Calculated properties

## Ge2 In6 O9 Pt1 (space group Fm-3m), In antisite on the Pt site
r2SCAN with HSE06 band edges results
emission width at 300 K (hole capture at charge -1): 0.36 eV

## Sr2Zn2Ga (space group C2/m)
r2SCAN results
hydrostatic bulk modulus: 32.0 GPa

## Al2 As1 In1 P2 (space group I-4m2), -3.6% [110] uniaxial strain
HSE06 results
calculated band gap: 1.86 eV

## As1 La4 Rh1 Te2 (space group P2/m)
r2SCAN+rVV10 results
band centre from the Fermi level (filled shells, Te 5p): -3.43 eV

## NaTiO(AsO4) (space group P21/c)
r2SCAN shifted to the HSE06 gap results
refractive index at long wavelengths: 1.91
electronic permittivity: 3.64
refractive index at 589 nm: 1.95
birefringence at long wavelengths: 0.209
birefringence at 589 nm: 0.234
Abbe number: 28

## ZnGeP2 (space group P-4m2), at 600 K
r2SCAN results
median free path (heat carriers): 190 nm
median speed (heat carriers): 3.1 km/s
median lifetime (heat carriers): 59 ps

## Bi4 S1 Se5 (space group C2/m)
r2SCAN+rVV10 shifted to the HSE06 gap results
calculated onset above band gap: 0.57 eV
onset of direct absorption at 10 per μm: 1.36 eV
direct absorption at 589 nm: 43 per μm
efficiency of an ideal solar cell 0.5 μm thick by direct absorption: 10.3 %

## Fm-3m K2Te(110) on Pm-3m PbTiO3(100), fit 2
r2SCAN+rVV10 with HSE06 band edges results
valence offset (film less substrate): 1.43 eV
conduction offset (film less substrate): 1.50 eV

## ZrRuAs (space group Pnma)
r2SCAN results
electrons per atom (filled shells, Zr 4d): 3.1
band centre from the Fermi level (filled shells, Zr 4d): -2.69 eV
electrons per atom (filled shells, Ru 4d): 7.3
band centre from the Fermi level (filled shells, Ru 4d): -2.57 eV
electrons per atom (filled shells, As 4s): 1.4
band centre from the Fermi level (filled shells, As 4s): -12.47 eV

## Al1 Hf1 Pt1 (space group P-62m)
r2SCAN results
states at the Fermi level: 0.65 per eV per atom

## S2 Si1 (space group P21/c)
rev-vdW-DF2 results
calculated band gap: 2.89 eV

## Pt5 W1 Zn4 (space group P4/mmm)
r2SCAN results
absorption of a small sphere in water (400 to 700 nm): 17 μm²/μm³
absorption of a small sphere in water (700 to 1350 nm): 4.4 μm²/μm³

## RbLuCuTe3 (space group Cmcm)
r2SCAN+rVV10 results
nearest neighbours (Cu–Te): 2.59 Å
nearest neighbours (Lu–Te): 2.98 Å
nearest neighbours (Rb–Te): 3.63 Å

## Sr2MgTeO6 (space group C2/m), (101) surface
r2SCAN results
surface energy: 1.38 J/m2

## ZnC8O4F4·4H2O (space group P-1), hole carriers
HSE06+SOC results
remark: The holes are so heavy that they may hop rather than move in bands, which the calculation assumes
highest power factor over relaxation time (300 K): 4.0 ×10¹⁰ W/(m K² s)
highest power factor over relaxation time (600 K): 3.1 ×10¹⁰ W/(m K² s)
highest power factor over relaxation time (900 K): 2.4 ×10¹⁰ W/(m K² s)

## HfZr5Se6 (space group P-62m)
SevenNet-0 (machine-learned potential) results
energy of formation: -0.77 eV/atom